First-principles data

Q: What does r2SCAN give for In2TeSe (P-6m2)?
A: The M_tot per f.u. is 0.00 μB.

Q: What does r2SCAN give for TiTaNb₂ (F4̄3m)?
A: The M_tot per f.u. is 1.3 μB.

Task: estimate the r2SCAN result for Sr2Th3Si3C (P63/mcm).
Answer: M_tot per f.u. 0.00 μB

Q: What does vdW-DF give for BaVNiSb₂ (I4̄m2) (remark: another spin order may be lower)?
A: The M_tot per f.u. is 1.26 μB.

Task: estimate the r2SCAN+D4 result for ScSbTe₃ (R3m).
Answer: M_tot per f.u. 0.00 μB

Task: estimate the r2SCAN+rVV10 result for Cs2Sn2S3 (I213).
Answer: M_tot per f.u. 0.00 μB

Task: estimate the r2SCAN+rVV10 result for Cs3AlO3 (C2/m).
Answer: M_tot per f.u. 0.00 μB

Q: What does r2SCAN give for CaPtCd (Pnma)?
A: The M_tot per f.u. is 0.00 μB.

Q: What does PBE give for InBiCr₂O₆ (R3) (remark: another spin order may be lower)?
A: The M_tot per f.u. is 6.0 μB.

Task: estimate the PBE+U result for hübnerite (manganese tungstate).
Answer: M_tot per f.u. 0.00 μB

Q: What does r2SCAN give for YZrAg4 (P4/mmm)?
A: The M_tot per f.u. is 0.00 μB.

Q: What does r2SCAN+U give for CuCoO3 (R-3)?
A: The M_tot per f.u. is 0.00 μB.

Task: estimate the r2SCAN result for La₂NiPd₅ (P4/mmm).
Answer: M_tot per f.u. 0.00 μB

Task: estimate the r2SCAN+rVV10 result for Mn₂CuGe (P4/nmm).
Answer: M_tot per f.u. 1.15 μB

Q: What does r2SCAN+rVV10 give for rock-salt lanthanum monosulfide?
A: The M_tot per f.u. is 0.00 μB.

Task: estimate the r2SCAN result for LiAgO (I4/mmm).
Answer: M_tot per f.u. 0.00 μB